DFT results

Pt5ZnAl2 in Cmmm
functional: DFT (r2SCAN)
Pt 5d contribution to N(EF) in states per eV per Pt atom: 0.15
Zn 3d contribution to N(EF) in states per eV per Zn atom: 0.004
Al 3p contribution to N(EF) in states per eV per Al atom: 0.090

Gd3Mg3CuAl2 in P-62m
functional: DFT (r2SCAN)
Gd 5d contribution to N(EF) in states per eV per Gd atom: 0.69
Gd 4f contribution to N(EF) in states per eV per Gd atom: 0.020
Cu 3d contribution to N(EF) in states per eV per Cu atom: 0.035
Al 3p contribution to N(EF) in states per eV per Al atom: 0.40

Ca5PdAg2 in Pbam, no. 55
functional: DFT (r2SCAN)
Ca 3d contribution to N(EF) in states per eV per Ca atom: 0.44
Pd 4d contribution to N(EF) in states per eV per Pd atom: 0.049
Ag 4d contribution to N(EF) in states per eV per Ag atom: 0.022

La4FeBi2 in I4/mmm, no. 139
functional: r2SCAN+rVV10
La 5d contribution to N(EF) in states per eV per La atom: 0.79
La 4f contribution to N(EF) in states per eV per La atom: 0.10
Fe 3d contribution to N(EF) in states per eV per Fe atom: 0.52
Bi 6s contribution to N(EF) in states per eV per Bi atom: 0.009
Bi 6p contribution to N(EF) in states per eV per Bi atom: 0.094

CrGa12Al6 in P-1, no. 2
functional: DFT (r2SCAN)
Cr 3d contribution to N(EF) in states per eV per Cr atom: 0.84
Ga 4s contribution to N(EF) in states per eV per Ga atom: 0.088
Ga 4p contribution to N(EF) in states per eV per Ga atom: 0.25
Al 3p contribution to N(EF) in states per eV per Al atom: 0.19

FeNi2Rh5 in I4/mmm, no. 139
functional: DFT (r2SCAN)
Fe 3d contribution to N(EF) in states per eV per Fe atom: 0.32
Ni 3d contribution to N(EF) in states per eV per Ni atom: 1.03
Rh 4d contribution to N(EF) in states per eV per Rh atom: 0.93

Pu2Al3Ge in R-3m, no. 166
functional: DFT (r2SCAN)
Pu 6d contribution to N(EF) in states per eV per Pu atom: 0.45
Pu 5f contribution to N(EF) in states per eV per Pu atom: 1.43
Al 3p contribution to N(EF) in states per eV per Al atom: 0.15
Ge 4s contribution to N(EF) in states per eV per Ge atom: 0.018
Ge 4p contribution to N(EF) in states per eV per Ge atom: 0.14

NbRh6Sn in P4/mmm, no. 123
functional: DFT (r2SCAN)
Nb 4d contribution to N(EF) in states per eV per Nb atom: 0.31
Rh 4d contribution to N(EF) in states per eV per Rh atom: 0.54
Sn 5s contribution to N(EF) in states per eV per Sn atom: 0.020
Sn 5p contribution to N(EF) in states per eV per Sn atom: 0.11

PdCuIn4 in P4/mmm, no. 123
functional: DFT (r2SCAN)
Pd 4d contribution to N(EF) in states per eV per Pd atom: 0.15
Cu 3d contribution to N(EF) in states per eV per Cu atom: 0.084
In 5s contribution to N(EF) in states per eV per In atom: 0.075
In 5p contribution to N(EF) in states per eV per In atom: 0.35

Sr2LaSi6 in P6/mmm, no. 191
functional: DFT (r2SCAN)
Sr 4d contribution to N(EF) in states per eV per Sr atom: 0.33
La 5d contribution to N(EF) in states per eV per La atom: 0.44
La 4f contribution to N(EF) in states per eV per La atom: 0.21
Si 3p contribution to N(EF) in states per eV per Si atom: 0.34

Y6PSe5 in C2/m
functional: DFT (r2SCAN)
Y 4d contribution to N(EF) in states per eV per Y atom: 0.67
P 3p contribution to N(EF) in states per eV per P atom: 0.036
Se 4p contribution to N(EF) in states per eV per Se atom: 0.062

LiSrMgAu2 in I-4m2
functional: DFT (r2SCAN)
Sr 4d contribution to N(EF) in states per eV per Sr atom: 0.57
Au 5d contribution to N(EF) in states per eV per Au atom: 0.043

Sr2RuIrIn4 in Amm2, no. 38
functional: DFT (r2SCAN)
Sr 4d contribution to N(EF) in states per eV per Sr atom: 0.31
Ru 4d contribution to N(EF) in states per eV per Ru atom: 1.17
Ir 5d contribution to N(EF) in states per eV per Ir atom: 0.51
In 5s contribution to N(EF) in states per eV per In atom: 0.051
In 5p contribution to N(EF) in states per eV per In atom: 0.42

FeRuIrAl in F-43m, no. 216
functional: DFT (r2SCAN)
Fe 3d contribution to N(EF) in states per eV per Fe atom: 0.22
Ru 4d contribution to N(EF) in states per eV per Ru atom: 0.79
Ir 5d contribution to N(EF) in states per eV per Ir atom: 0.45
Al 3p contribution to N(EF) in states per eV per Al atom: 0.085

Ti4GeC2 in Cmcm, no. 63
functional: DFT (r2SCAN)
Ti 3d contribution to N(EF) in states per eV per Ti atom: 0.68
Ge 4s contribution to N(EF) in states per eV per Ge atom: 0.006
Ge 4p contribution to N(EF) in states per eV per Ge atom: 0.14
C 2p contribution to N(EF) in states per eV per C atom: 0.068

Ni2IrZn8 in C2/m, no. 12
functional: DFT (r2SCAN)
Ni 3d contribution to N(EF) in states per eV per Ni atom: 0.37
Ir 5d contribution to N(EF) in states per eV per Ir atom: 0.42
Zn 3d contribution to N(EF) in states per eV per Zn atom: 0.007

Hf3Mn2Co in Pmmm, no. 47
functional: DFT (r2SCAN)
Hf 5d contribution to N(EF) in states per eV per Hf atom: 0.46
Mn 3d contribution to N(EF) in states per eV per Mn atom: 0.64
Co 3d contribution to N(EF) in states per eV per Co atom: 0.29

Ta2WB2 in P4/mbm, no. 127
functional: DFT (r2SCAN)
Ta 5d contribution to N(EF) in states per eV per Ta atom: 0.19
W 5d contribution to N(EF) in states per eV per W atom: 0.38
B 2p contribution to N(EF) in states per eV per B atom: 0.063

Ca3Al2Sn2 in Immm, no. 71
functional: DFT (r2SCAN)
Ca 3d contribution to N(EF) in states per eV per Ca atom: 0.29
Al 3p contribution to N(EF) in states per eV per Al atom: 0.23
Sn 5s contribution to N(EF) in states per eV per Sn atom: 0.002
Sn 5p contribution to N(EF) in states per eV per Sn atom: 0.15

Sr2Rh4InBi3 in P-4m2, no. 115
functional: DFT (r2SCAN)
Sr 4d contribution to N(EF) in states per eV per Sr atom: 0.47
Rh 4d contribution to N(EF) in states per eV per Rh atom: 0.74
In 5s contribution to N(EF) in states per eV per In atom: 0.063
In 5p contribution to N(EF) in states per eV per In atom: 0.57
Bi 6s contribution to N(EF) in states per eV per Bi atom: 0.040
Bi 6p contribution to N(EF) in states per eV per Bi atom: 0.48

V3WRu2 in P4/mmm, no. 123
functional: DFT (r2SCAN)
V 3d contribution to N(EF) in states per eV per V atom: 0.98
W 5d contribution to N(EF) in states per eV per W atom: 0.17
Ru 4d contribution to N(EF) in states per eV per Ru atom: 0.46

Gd4B3C4 in P2/m, no. 10
functional: DFT (r2SCAN)
Gd 5d contribution to N(EF) in states per eV per Gd atom: 0.21
Gd 4f contribution to N(EF) in states per eV per Gd atom: 0.019
B 2p contribution to N(EF) in states per eV per B atom: 0.11
C 2p contribution to N(EF) in states per eV per C atom: 0.11

Ti9Ta4Al11 in Cmmm, no. 65
functional: DFT (r2SCAN)
Ti 3d contribution to N(EF) in states per eV per Ti atom: 0.92
Ta 5d contribution to N(EF) in states per eV per Ta atom: 0.51
Al 3p contribution to N(EF) in states per eV per Al atom: 0.13

Ir3Bi2S2 in C2/m, no. 12
functional: DFT (r2SCAN)
Ir 5d contribution to N(EF) in states per eV per Ir atom: 0.42
Bi 6s contribution to N(EF) in states per eV per Bi atom: 0.014
Bi 6p contribution to N(EF) in states per eV per Bi atom: 0.27
S 3p contribution to N(EF) in states per eV per S atom: 0.16